Calculated properties

| Compound | Space group | Case | Method | Remark | Formation energy [eV per atom] |
|---|---|---|---|---|---|
| Mg2NiAg | Fm-3m | - | HSE | doubtful: it includes the strain energy of another functional's geometry | -0.14 |
| BaGe2Si2 | P-3m1 | - | PET-OMat-S (machine-learned potential) | - | -0.13 |
| Pt4As8H | P1 | spin-paired calculation | r²SCAN | - | -0.44 |
| YLu2Au5 | Amm2 | - | r²SCAN | - | -0.87 |
| Li3LuBr6 | C2 | - | r²SCAN+rVV10 | - | -1.86 |
| Cs2MnBr4 (cesium tetrabromomanganate(II)) | I4/mmm | - | LDA | not the ground state; doubtful: it includes the strain energy of another functional's geometry | -1.52 |
| Cs2AgAlCl6 | Fm-3m | - | r²SCAN | - | -1.81 |
| Sr2Au3Bi | Pmmn | spin-paired calculation | r²SCAN | - | -0.78 |
| C5H4NO3PSn | P21/c | - | r²SCAN+rVV10 | - | -0.63 |
| PdGa2F5 | P4/mmm | - | SevenNet-l3i5 (machine-learned potential) | - | -1.39 |
| Cs2Rb3AgO2Te | Pmm2 | - | MACE-MPA-0 (machine-learned potential) | - | -1.02 |
| LaSc2Ga3 | P4/mmm | - | r²SCAN | - | -0.63 |